Computed values

## RuSi<sub>2</sub> (ruthenium silicide) (space group #64), (001) slab, terminated by half a layer of Si, with 2 Ru beneath, from the bulk band edges
r2SCAN meta-GGA results
surface electron affinity: 3.5 eV

## CrNb15O13 (space group P4/mmm)
r2SCAN meta-GGA results
remark: the magnetic order is undecided
net moment: 0.1 μB/atom

## CoP<sub>4</sub>O<sub>12</sub> (space group #2)
r²SCAN+U results
elastic constant (C45): 3.2 GPa
elastic constant (C46): -0.7 GPa
elastic constant (C56): 11.4 GPa

## TiN(001) on Ta-terminated tungsten carbide-type TaN(10−11)
r²SCAN+rVV10 results
work of separation: 2.65 J/m²
work of adhesion (at most twice the metal's surface energy): 2.65 J/m²
contact angle: 60.7 degrees
spacing: 2.25 Å

## SmMgGa intermetallic (space group #189)
r2SCAN meta-GGA results
mean Bader charge (Sm): 1.30 e
mean Bader charge (Mg): 1.34 e
mean Bader charge (Ga): -2.64 e

## PdRhF<sub>6</sub> (palladium rhodium fluoride) (space group #14)
r2SCAN meta-GGA results
shear modulus: 23.5 GPa
Young's modulus: 61.1 GPa
Poisson ratio: 0.30
density: 5.35 g/cm³
hydrostatic bulk modulus: 50.7 GPa
universal anisotropy index: 5.6

## ordered Sr<sub>0.8</sub>Ca<sub>0.2</sub>O (space group #87), Li dopant on a Sr site, at the chemical potential limit most favorable to the defect
r²SCAN with HSE06 band edges results
remark: further charges may be stable
formation energy with Fermi level in mid gap: 0.27 eV

## ZrGe<sub>2</sub>O<sub>6</sub> (space group #15)
r2SCAN meta-GGA results
electron Frohlich coupling: 2.51
electron polaron binding: 189 meV
hole Frohlich coupling: 5.47
mean longitudinal polar phonon: 73 meV

## RbRe<sub>2</sub>O<sub>2</sub>F<sub>9</sub> (space group #13)
r²SCAN+rVV10 results
electron mass within layers: 24 m_e
electron density of states mass: 13 m_e
effective density of conduction states at 300 K: 1.2e+21 per cm³
distance to the next conduction band of its spin: 0.00 eV
distance to the conduction bottom of the other spin: 0.02 eV
hole mass: 24 m_e

## BaSr<sub>3</sub>Ir intermetallic (space group #63)
r²SCAN+rVV10 results
wavelength (dip in reflectance): 390 nm
reflectance (dip in reflectance): 34 %

## Nb<sub>2</sub>WS<sub>6</sub> (niobium tungsten sulfide) (space group #12)
r²SCAN+rVV10 results
density: 5.33 g/cm³

## LaCo<sub>2</sub>GeN (space group #63)
HSE06 hybrid DFT results
computed band gap: 0.0 eV

## Rb<sub>2</sub>K<sub>3</sub>InI<sub>6</sub> (rubidium potassium indium iodide) (space group #12)
r²SCAN+rVV10 results
mean electron mass: 0.76 m_e

## Ca<sub>2</sub>AgZn<sub>7</sub> intermetallic (space group #115)
r2SCAN meta-GGA results
electrons per atom (filled shells, Ag 4d): 9.9
band centre from the Fermi level (filled shells, Ag 4d): -5.20 eV
electrons per atom (filled shells, Zn 3d): 10
band centre from the Fermi level (filled shells, Zn 3d): -7.48 eV

## tetragonal Ba<sub>2</sub>PbO<sub>4</sub>(110)/cubic CdTe(110)
r²SCAN+rVV10 with HSE06 band edges results
valence offset (film less substrate): -1.65 eV
conduction offset (film less substrate): -0.53 eV

## Hf<sub>3</sub>N<sub>4</sub> (hafnium(IV) nitride) (space group #12), N interstitial, at the chemical potential limit most favorable to the defect
r²SCAN with HSE06 band edges results
remark: further charges may be stable
formation energy with Fermi level in mid gap: 3.46 eV